Computed values

When hexagonal Al1 Fe1 Mo2 Na2 O10 [P-6m2] is calculated with r2SCAN+U, the total magnetic moment is 0.00 μB/formula unit. When ε-TiO is calculated with r2SCAN, the total spin moment is 0.00 μB/formula unit. We ran r2SCAN on cubic H1 Na2 Pd6 Si1 [Fm-3m] and found that its magnetic moment is 0.00 μB per formula unit. When monoclinic Bi1 Pb1 Sc1 Se4 [P2/m] is calculated with r2SCAN+rVV10, the magnetic moment is 0.00 μB per formula unit. We ran r2SCAN on orthorhombic Sn2 Ti1 [Fddd] and found that its net magnetic moment is 0.00 μB/formula unit. We ran LDA on MnPtPdNi [Pmmm] and found that its total magnetization is 4.50 μB per formula unit. When TiWCoCu [Pm] is calculated with r2SCAN (remark: doubtful; another spin order may be lower), the magnetic moment per formula unit is 0.73 μB. When tetragonal Y1 Zn12 [I4/mmm] is calculated with r2SCAN, the total magnetic moment per formula unit is 0.00 μB. When Ni2Zn3Ge [Fd-3m] is calculated with r2SCAN, the total spin moment per formula unit is 0.00 μB. We ran MS1 on AgFeRh4Ga2 [P4/mmm] and found that its magnetic moment per formula unit is 4.75 μB. When orthorhombic K1 N6 Na1 [Cmme] is calculated with r2SCAN, the net moment per formula unit is 0.00 μB. We ran PBE on cubic Co1 Fe1 [Fd-3m] and found that its net magnetic moment is 4.18 μB/formula unit. We ran PBE on tetragonal Re1 Si1 Zr1 [I4/mmm] and found that its total magnetic moment is 0.00 μB per formula unit. When tetragonal Ga3 La2 Ni4 Pd1 [P-4m2] is calculated with r2SCAN, the total spin moment is 0.58 μB/formula unit. When orthorhombic Co1 Fe1 Pt2 [Pmmm] is calculated with PBE (remark: doubtful: the run may have ended in a false, metastable or unconverged electronic or spin state; another spin order may be lower), the magnetic moment per formula unit is 2.15 μB. When tetragonal Al4 Ba1 Rh4 [P4/nmm] is calculated with r2SCAN+rVV10, the magnetic moment per formula unit is 0.00 μB.